Calculated properties

When InMgCaSiSb in P3m1 is calculated with r2SCANh, the volume of the conventional unit cell is 130.9 Å³, the number of formula units Z is 1 and the volume per atom is 26.17 Å³. We ran PBE+U on Cr8NiFe3O16 in P1 and found that its volume of the conventional unit cell is 309.4 Å³, its number of atoms in the cell is 28 and its volume per atom is 11.05 Å³.